Ba5Re3O15Cl in P63cm, No. 185, 300 K
functional: r²SCAN
ω at 50% κ_ph accumulation: 31 1/cm
ω at 90% κ_ph accumulation: 210 1/cm

CoAsO4 in I41md, No. 109, 600 K
functional: r²SCAN+U
ω at 50% κ_ph accumulation: 131 1/cm
ω at 90% κ_ph accumulation: 309 1/cm

ZnSc2GeO6 in R3, No. 146, 300 K
functional: r²SCAN
ω at 50% κ_ph accumulation: 64 1/cm
ω at 90% κ_ph accumulation: 201 1/cm

lanthanum gallium selenide (LaGaSe2) in Cm, No. 8, 600 K
functional: r²SCAN+rVV10
ω at 50% κ_ph accumulation: 41 1/cm
ω at 90% κ_ph accumulation: 103 1/cm